Crystal  Symmetry  Case  Functional  Result  measured
Mg7Rh  No. 229  -  r2SCAN  theoretical density 2.92 g/cm³; energy of cohesion 2.25 eV/atom; density of states at the Fermi level 0.31 per eV per atom  -
tetragonal GeO2  -  -  r2SCAN  m*_DOS,e 0.268 m0; m*_e along the lightest axis 0.234 m0; maximum directional electron effective mass 0.295 m0; minimum direct CB1–CB2 splitting near the CBM 4.18 eV; m*_DOS,h 1.367 m0; smallest principal effective mass of holes 1.227 m0  -
hexagonal Y2O2S  -  -  r²SCAN, of the electrons alone, at long wavelengths  RI 2.173; birefringence magnitude 0.011  refractive index 2.15
BaCuScSe3  No. 63  -  an optimally tuned hybrid with spin-orbit coupling  calculated energy band gap 1.8 eV  -
hexagonal Na3P  P63/mmc  -2% biaxial strain in the (0001) plane  PBEsol  lattice strain Δd/d_0 of the (0001) planes 0.475 %  -
Zr4Re3  No. 191  -  r2SCAN  theoretical density 11.44 g/cm³; energy of cohesion 6.78 eV/atom; density of states at the Fermi level 0.74 per eV per atom  -
α-NaAlO2  -  -  PBEsol  theoretical density 3.59 g/cm³  density 3.61 g/cm³ (α-NaFeO2 type, high-pressure form, synthesised at 110 kbar and 900 C)
Na4Li2Te5  Imm2  -  r2SCAN  volume per atom 29 Å³ per atom  -